Crystal; Space group; System; Theory; Highest phonon energy [meV]
rock-salt ScBi; Fm-3m; -; PBEsol + spin-orbit coupling; 27
NiAs-type rhodium monotelluride; -; -; PBEsol + spin-orbit coupling; 29
hexagonal zinc telluride; P63mc; hole carriers; PBEsol on HSE06 bands + spin-orbit coupling; 26
rock-salt YS; Fm-3m; -; r2SCAN; 37
SrMg2Ag; Cmcm; -; r2SCAN; 27
ordered W0.75Mo0.25; P2/m; -; PBEsol + spin-orbit coupling; 32
Sn6NiTm2; Cmmm; -; r2SCAN; 25
NaZn13-type Cu13Ba; -; -; r2SCAN; 32
Y3Ni2Ga7; Cmmm; -; r2SCAN; 36
B1 yttrium antimonide; -; -; r2SCAN; 24
Y5GaSe4; I4/m; -; r2SCAN; 26